Calculated properties

* orthorhombic BaGe$_2$O$_5$ [Cmce, #64], K$_\text{Ba}$: DD-RSH-CAM (remark: further charges may be stable) transition level above valence band (0/-1) 2.06 eV, transition level below conduction band (0/-1) 3.45 eV